DFT results

* NaMgSb in P4/nmm, electrons: HSE06+SOC Seebeck coefficient at 900 K (doping 1e+18 per cm³) -648 μV/K, Seebeck coefficient at 900 K (doping 1e+19 per cm³) -451 μV/K, Seebeck coefficient at 900 K (doping 1e+20 per cm³) -258 μV/K, Seebeck coefficient at 900 K (doping 1e+21 per cm³) -102 μV/K
* Sn₂Sr₃Ba in No. 26, electron transport: HSE06+SOC Seebeck coefficient at 900 K (doping 1e+18 per cm³) -267 μV/K, Seebeck coefficient at 900 K (doping 1e+19 per cm³) -308 μV/K, Seebeck coefficient at 900 K (doping 1e+20 per cm³) -176 μV/K, Seebeck coefficient at 900 K (doping 1e+21 per cm³) -89 μV/K
* Sr₅As₂P₆ in No. 12, p-type carriers: r²SCAN+SOC (remark: The undoped crystal's own electrons and holes change the coefficient by 10 μV/K or more up to 10¹⁸ per cm³ at 900 K, and the second set's often at heavier doping and lower temperature too. Those values hang on the gap, and on giving electrons and holes the same relaxation time. r2SCAN usually makes a gap too narrow. HSE06 gives these bands a gap of 1.70 eV) Seebeck coefficient at 900 K (doping 1e+18 per cm³) 701 μV/K, Seebeck coefficient at 900 K (doping 1e+19 per cm³) 519 μV/K, Seebeck coefficient at 900 K (doping 1e+20 per cm³) 324 μV/K, Seebeck coefficient at 900 K (doping 1e+21 per cm³) 148 μV/K
* strontium orthoborate in No. 167, p-type carriers: r²SCAN+SOC Seebeck coefficient at 900 K (doping 1e+18 per cm³) 804 μV/K, Seebeck coefficient at 900 K (doping 1e+19 per cm³) 606 μV/K, Seebeck coefficient at 900 K (doping 1e+20 per cm³) 408 μV/K, Seebeck coefficient at 900 K (doping 1e+21 per cm³) 209 μV/K
* Cs₂PbN₂O₆Cl₂ in No. 141, electron transport: r²SCAN+SOC Seebeck coefficient at 900 K (doping 1e+18 per cm³) -594 μV/K, Seebeck coefficient at 900 K (doping 1e+19 per cm³) -395 μV/K, Seebeck coefficient at 900 K (doping 1e+20 per cm³) -198 μV/K, Seebeck coefficient at 900 K (doping 1e+21 per cm³) -39 μV/K
* CaSrBa₂Sb₂O in No. 71, p-type carriers: r²SCAN+SOC (remark: The undoped crystal's own electrons and holes change the coefficient by 10 μV/K or more up to 10¹⁹ per cm³ at 900 K, and the second set's often at heavier doping and lower temperature too. Those values hang on the gap, and on giving electrons and holes the same relaxation time. r2SCAN usually makes a gap too narrow. HSE06 gives these bands a gap of 0.76 eV) Seebeck coefficient at 900 K (doping 1e+18 per cm³) 171 μV/K, Seebeck coefficient at 900 K (doping 1e+19 per cm³) 322 μV/K, Seebeck coefficient at 900 K (doping 1e+20 per cm³) 151 μV/K, Seebeck coefficient at 900 K (doping 1e+21 per cm³) 64 μV/K
* wurtzite GaN in P63mc, electrons: HSE06+SOC Seebeck coefficient at 900 K (doping 1e+18 per cm³) -435 μV/K, Seebeck coefficient at 900 K (doping 1e+19 per cm³) -243 μV/K, Seebeck coefficient at 900 K (doping 1e+20 per cm³) -89 μV/K
* HgCu₂SiSeS₃ in No. 8, electron transport: r²SCAN+SOC (remark: The undoped crystal's own electrons and holes change the coefficient by 10 μV/K or more up to 10¹⁹ per cm³ at 900 K, and the second set's often at heavier doping and lower temperature too. Those values hang on the gap, and on giving electrons and holes the same relaxation time. r2SCAN usually makes a gap too narrow. HSE06 gives these bands a gap of 1.39 eV) Seebeck coefficient at 900 K (doping 1e+18 per cm³) -259 μV/K, Seebeck coefficient at 900 K (doping 1e+19 per cm³) -260 μV/K, Seebeck coefficient at 900 K (doping 1e+20 per cm³) -152 μV/K
* Hf₃CeO₈ in No. 1, p-type carriers: r²SCAN+SOC Seebeck coefficient at 900 K (doping 1e+18 per cm³) 827 μV/K, Seebeck coefficient at 900 K (doping 1e+19 per cm³) 629 μV/K, Seebeck coefficient at 900 K (doping 1e+20 per cm³) 431 μV/K, Seebeck coefficient at 900 K (doping 1e+21 per cm³) 240 μV/K
* Nb₃SnS₆ in No. 193, p-type carriers: r²SCAN+SOC (remark: The undoped crystal's own electrons and holes change the coefficient by 10 μV/K or more up to 10²¹ per cm³ at 300 K, up to 10²¹ at 600 K and up to 10²¹ at 900 K, and the second set's often at heavier doping and lower temperature too. Those values hang on the overlap, and on giving electrons and holes the same relaxation time. r2SCAN can close a real gap. HSE06 gives these bands no gap) Seebeck coefficient at 900 K (doping 1e+18 per cm³) 40 μV/K, Seebeck coefficient at 900 K (doping 1e+19 per cm³) 40 μV/K, Seebeck coefficient at 900 K (doping 1e+20 per cm³) 39 μV/K, Seebeck coefficient at 900 K (doping 1e+21 per cm³) 33 μV/K
* B2 lead sulfide, p-type carriers: r²SCAN+SOC (remark: The undoped crystal's own electrons and holes change the coefficient by 10 μV/K or more up to 10²¹ per cm³ at 300 K, up to 10²¹ at 600 K and up to 10²¹ at 900 K, and the second set's often at heavier doping and lower temperature too. Those values hang on the overlap, and on giving electrons and holes the same relaxation time. r2SCAN can close a real gap. HSE06 gives these bands no gap) Seebeck coefficient at 900 K (doping 1e+18 per cm³) 81 μV/K, Seebeck coefficient at 900 K (doping 1e+19 per cm³) 81 μV/K, Seebeck coefficient at 900 K (doping 1e+20 per cm³) 83 μV/K, Seebeck coefficient at 900 K (doping 1e+21 per cm³) 88 μV/K
* Ge7Si9 in Pm, holes: r²SCAN+SOC (remark: The undoped crystal's own electrons and holes change the coefficient by 10 μV/K or more up to 10¹⁸ per cm³ at 600 K and up to 10¹⁹ at 900 K, and the second set's often at heavier doping and lower temperature too. Those values hang on the gap, and on giving electrons and holes the same relaxation time. r2SCAN usually makes a gap too narrow. HSE06 gives these bands a gap of 0.95 eV) Seebeck coefficient at 900 K (doping 1e+18 per cm³) 151 μV/K, Seebeck coefficient at 900 K (doping 1e+19 per cm³) 386 μV/K, Seebeck coefficient at 900 K (doping 1e+20 per cm³) 227 μV/K, Seebeck coefficient at 900 K (doping 1e+21 per cm³) 78 μV/K